| Formula | Space group | System | Method | Remark | Result |
|---|---|---|---|---|---|
| CuPt-ordered InAs0.5P0.5 | - | O_P | DD-RSH-CAM | - | (+1/0) charge transition level above the VBM 0.87 eV; (+1/0) charge transition level below the CBM 0.00 eV |
| 4H-SiC | P63mc | F on C's site next to N on C's site | r²SCAN | F_C–N_C(+4) may not be converged | (+4/+2) charge transition level above the VBM 0.26 eV |
| Cd4OS3 | Pmn21 | S vacancy, site 2a at 0 0.15 0.61 | r2SCAN with HSE06 band edges | further charges may be stable | (+2/0) charge transition level above the VBM 1.45 eV; (+2/0) charge transition level below the CBM 0.32 eV |
| M'-YTaO4 | - | Ta_Y | HSE | - | (-1/-2) charge transition level above the VBM 5.22 eV; (-1/-2) charge transition level below the CBM 0.45 eV; (-2/-3) charge transition level above the VBM 5.61 eV; (-2/-3) charge transition level below the CBM 0.06 eV |